First-principles data

Q: What does HSE give for a monoclinic Ge$_{2}$SiS$_{4}$(010) slab (#14) (S termination above 2 S, from the bulk band edges)?
A: The surface ionization energy is 6.45 eV.

Q: What does LC-ωPBE give for monoclinic Mg$_{2}$Sc$_{2}$MoWO$_{8}$ (#12) (remark: not the ground state)?
A: The computed smallest direct gap is 7.761 eV and the largest spin moment on one atom is 1.906 μB.

Q: What does r²SCAN give for a rhombohedral Ag$_{3}$NSeO$_{3}$(0001) slab (#161) (half a layer of Ag termination above Se and, on the other side, half a layer of Ag termination above 3 O)?
A: The mean surface energy is 0.59 J/m² and the mean tensile surface stress averaged over directions is 0.0 N/m.

Q: What does r²SCAN give for hexagonal HfMn$_{2}$Be$_{3}$ (#191)?
A: The volume is 12.3 Å³/atom.

Task: estimate the GGA-PBEsol result for rhombohedral NaFeO$_{3}$ (#167) (using the NaRuO$_{3}$ cell parameters).
Answer: lowest optical phonon at the zone centre (negative if imaginary) -377.9 cm⁻¹

Q: What does r²SCAN give for tetragonal Ni$_{4}$ZnAl$_{5}$ (#123)?
A: The interband ε2 (3 eV) is 12 and the interband ε2 (5 eV) is 8.6.

Q: What does r²SCAN+D3(BJ) give for monoclinic ZrMoS$_{4}$ (#6) (+3% (001) biaxial strain, out-of-plane dimension fixed) (remark: without LO-TO splitting)?
A: The highest zone-center phonon frequency is 379 cm-1.

Task: estimate the MACE-MPA-0 (machine-learned potential) result for tetragonal Sr$_{2}$IrCuC (#123).
Answer: lowest optical phonon at the zone centre (negative if imaginary) 46.44 cm⁻¹

Q: What does r²SCAN+rVV10 with HSE06 band edges give for the P6$_{3}$/mmc C(0001)/Fm-3m CaSe(100) interface, lattice match 2 (remark: this method failed a lab check: a barrier's change between two metals on one substrate)?
A: The electron barrier is 2.17 eV and the hole barrier is 0.676 eV.

Task: estimate the r²SCAN+U result for Fe2SiO4 (R-3).
Answer: electron density of states mass 10 m_e, effective density of conduction states at 300 K 8.2e+20 per cm³, distance to the next conduction band of its spin 0.00 eV, hole density of states mass 28 m_e, effective density of valence states at 300 K 3.8e+21 per cm³ and distance to the next valence band of its spin 0.00 eV

Task: estimate the r²SCAN with spin–orbit coupling result for Ni14SiP (P4/mmm).
Answer: spin magnetisation 0.51 T

Q: What does GGA-PBEsol give for Ruddlesden–Popper K3Cd2F7 (I4/mmm)?
A: The formation energy is -2.46 eV/atom.

Q: What does r²SCAN give for orthorhombic TaNb$_{5}$ (#65)?
A: The interband ε2 (3 eV) is 19 and the interband ε2 (5 eV) is 24.

Q: What does r²SCAN give for orthorhombic HfTi$_{2}$N (#65)?
A: The shear modulus is 102 GPa and the Young's modulus is 252 GPa.

Q: What does r²SCAN give for orthorhombic BaEuAg$_{2}$ (#31)?
A: The field gradient Vzz (Ba) is -6.18 ×10²¹ V/m², the field gradient's asymmetry (Ba) is 0.79, the quadrupole coupling size (Ba) is 35.3 MHz, the highest NQR line (Ba) is 19.4 MHz, the field gradient Vzz (Eu) is 6.93 ×10²¹ V/m² and the field gradient's asymmetry (Eu) is 0.50.

Task: estimate the PET-OMat-S (machine-learned potential) result for trigonal ScGaAlN$_{3}$ (#156).
Answer: volume 9.9 Å³/atom

Q: What does HSE03 give for a rhombohedral ordered Ta$_{1.5}$Nb$_{1.5}$Pt(10-10) slab (#155) (4.2 Å slab)?
A: The density of states within about 0.2 eV of the Fermi level is 0.759 states/eV per atom.

Q: What does r²SCAN give for Sc2Pt2Au (P4/mbm)?
A: The mean Bader basin volume (Sc) is 10.2 Å³, the mean Bader basin volume (Pt) is 23.6 Å³ and the mean Bader basin volume (Au) is 24.0 Å³.

Task: estimate the r²SCAN result for tetragonal FePd$_{2}$Ag (#123).
Answer: permittivity at 633 nm (ε1) -0.01 and permittivity at 633 nm (ε2) 22

Q: What does r²SCAN give for monoclinic Sr$_{2}$Ag$_{2}$RuO$_{6}$ (#12) (remark: has imaginary modes; may be too low, without LO-TO splitting)?
A: The highest phonon frequency is 666 cm-1.

Q: What does r²SCAN+rVV10 give for orthorhombic Rb$_{2}$TaI$_{2}$Br$_{4}$ (#69)?
A: The sizes of spin moments (with spin-orbit coupling, Ta) is 0.58 μB.

Q: What does r²SCAN+rVV10 shifted to the HSE06 gap give for monoclinic K$_{2}$TbScTe$_{4}$ (#10)?
A: The refractive index at long wavelengths is 2.58, the electronic permittivity is 6.67, the refractive index at 589 nm is 3.03, the birefringence at long wavelengths is 0.225, the birefringence at 589 nm is 0.518 and the onset of direct absorption at 1 per μm is 2.31 eV.

Q: What does r²SCAN+rVV10 give for Fm-3m ScSe(100)/Fm-3m LaS(100)?
A: The work of separation is 0.73 J/m², the shortest distance across is 3.02 Å and the contact potential is 0.98 eV.

Task: estimate the r²SCAN+rVV10 result for a vertical PbFI/GeH heterostructure of monolayers.
Answer: binding energy 7.20 meV/Å², spacing 2.884 Å and interface dipole -0.087 eV